First-principles data

When Al1 Ga1 N5 Y3 (space group I4mm) is calculated with MS-B86bl, the cell volume V (Z = 2) is 264.5 Å³.
We ran r²SCAN on Hf1 O1 S1 Ti1 (space group P6_3mc) and found that its volume of the conventional unit cell is 105.1 Å³, its number of atoms in the cell is 8 and its volume per atom is 13.14 Å³.